At the DFT (LDA) level, Sc5Ag4Al intermetallic in P4/mmm shows a volume of the conventional unit cell (Z = 1) of 186.3 Å³.
According to r2SCAN+rVV10, Mg3SbN in P6_3/mmc has a unit cell volume (10 atoms) of 176.8 Å³.
According to BLYP, the calcium aluminum oxide Ca12Al14O33 in I-4 has a volume of the unit cell of 1794 Å³, a number of atoms in the cell of 118 and a volume per atom of 15.20 Å³.
According to r2SCAN+D3(BJ), tetragonal KHF2 has a conventional cell volume (16 atoms) of 208.3 Å³.
At the DFT-HSE06 level, hexagonal close-packed Ni (remark: doubtful: the cell isn't fully relaxed) shows a unit cell volume (2 atoms) of 23.49 Å³.
At the DFT-PBE level, the gallium antimonide GaSb shows a volume of the unit cell (Z = 4) of 240.2 Å³ and a volume per atom of 30.02 Å³.
At the vdW-DF-cx level, Ni4CuAl3 intermetallic in Pmmm shows a unit cell volume of 93.41 Å³ and a number of formula units Z of 1.
According to PET-MAD-S 1.6 (machine-learned potential), the magnesium mercury zinc telluride MgHg2ZnTe4 in R3m has a volume of the conventional unit cell (hexagonal axes) of 798.5 Å³ and a number of formula units Z of 3.
At the DFT (LDA) level, BaCa2MgSi2O8 in P-3 shows a unit cell volume of 166.4 Å³ and a number of atoms in the cell of 14.
According to DFT-r2SCAN, YSbSe3 in Pnma has a unit cell volume of 532.2 Å³, a number of formula units Z of 4 and a volume per atom of 26.61 Å³.
According to DFT-r2SCAN, KCdSbCl6 in P312 has a volume of the unit cell of 278.6 Å³ and a number of atoms in the cell of 9.
According to DFT-PBEsol, the sodium calcium cadmium arsenide NaCaCdAs in F-43m has a conventional cell volume of 376.3 Å³, a number of formula units Z of 4 and a volume per atom of 23.52 Å³.
At the r2SCAN+rVV10 level, the cesium potassium iridium oxide CsK2IrO2 in Pnnm shows a unit cell volume (12 atoms) of 286.0 Å³.
According to HSE06+D3, Cu2ZnSiTe4 in I-4 has a conventional cell volume (16 atoms) of 408.3 Å³ and a volume per atom of 25.52 Å³.
At the DFT-r2SCAN level, the cobalt sulfide CoS in F-43m shows a unit-cell volume (Z = 4) of 141.5 Å³.
At the DFT-PBEsol level, SnSiO4 in P21 shows a volume of the unit cell of 176.3 Å³ and a number of formula units Z of 2.
At the DFT-PBE level, NbSiC2 in R3m shows a cell volume V (hexagonal axes, Z = 3) of 148.8 Å³.
At the DFT-r2SCAN level, AcReN2H in P4/mmm shows a unit cell volume (5 atoms) of 62.45 Å³ and a volume per atom of 12.49 Å³.
According to DFT-PBE, layered perovskite Sr2RuO4 has a cell volume (14 atoms) of 194.0 Å³.
According to AM05, A-La2O3 has a volume of the unit cell of 80.73 Å³ and a number of formula units Z of 1.
At the DFT-r2SCAN level, Ag2MgGeS4 in I-4 shows a conventional cell volume of 358.6 Å³ and a number of formula units Z of 2.
According to DFT-HSE06, Na4Ni5O10 in P-1 has a unit cell volume (Z = 1) of 192.3 Å³ and a volume per atom of 10.12 Å³.
According to DFT-r2SCAN, the lanthanum lutetium aluminum oxide LaLuAl2O6 in I-42m has a cell volume (Z = 2) of 206.4 Å³ and a volume per atom of 10.32 Å³.
According to DFT-HSE06, RbPtH2 in Cmcm has a conventional cell volume of 337.2 Å³, a number of atoms in the cell of 16 and a volume per atom of 21.07 Å³.